First-principles data

At the r2SCAN level, Ag2Cr3NbS8 (P1) shows a unit cell volume of 583.2 Å³ and a number of formula units Z of 2. According to MACE-MPA-0 (machine-learned potential), KYCrO3 (Imm2) (remark: not the ground state) has a unit cell volume of 173.7 Å³ and a number of formula units Z of 2.